First-principles data

Ag15In4Sn in #123 by DFT (r2SCAN) -> minimum Ag–In interatomic distance 2.96 Å, minimum Ag–Sn interatomic distance 2.96 Å
CsTl2Bi2Cl9 in #164 by r2SCAN+rVV10 -> minimum Bi–Cl interatomic distance 2.59 Å, minimum Tl–Cl interatomic distance 3.32 Å, minimum Cs–Cl interatomic distance 3.70 Å
Sc2NiGe3 in Cm by DFT (r2SCAN) -> minimum Ni–Ge interatomic distance 2.30 Å, minimum Sc–Ge interatomic distance 2.75 Å
MgTiPd2 in #225 by DFT (r2SCAN) -> minimum Mg–Pd interatomic distance 2.73 Å, minimum Ti–Pd interatomic distance 2.73 Å
MnPu2N2Te2 in #12 by DFT (r2SCAN) -> minimum Mn–N interatomic distance 1.97 Å, minimum Pu–N interatomic distance 2.23 Å, minimum Mn–Te interatomic distance 2.97 Å
FrBrF4 in Immm by DFT (r2SCAN) -> minimum Br–F interatomic distance 1.91 Å, minimum Fr–F interatomic distance 3.07 Å
Pd5In in P-62m by DFT (r2SCAN) -> minimum Pd–Pd interatomic distance 2.78 Å, minimum Pd–In interatomic distance 2.80 Å
ordered PdGa0.25Al0.75 in #166 by DFT (r2SCAN) -> minimum Pd–Al interatomic distance 2.62 Å, minimum Pd–Ga interatomic distance 2.65 Å
CaCoNiGe2 in I-4m2 by DFT (r2SCAN) -> minimum Co–Ge interatomic distance 2.34 Å, minimum Ni–Ge interatomic distance 2.34 Å, minimum Ca–Ge interatomic distance 3.14 Å
PuZnPO in #166 by DFT (r2SCAN) -> minimum Pu–O interatomic distance 2.33 Å, minimum Zn–P interatomic distance 2.39 Å
KCuSeBr6 in #5 by r2SCAN+rVV10 -> minimum Cu–Br interatomic distance 2.37 Å, minimum Se–Br interatomic distance 2.55 Å, minimum K–Br interatomic distance 3.21 Å
Hf2Zn3Ga3 in #47 by DFT (r2SCAN) -> minimum Zn–Ga interatomic distance 2.78 Å, minimum Hf–Ga interatomic distance 2.81 Å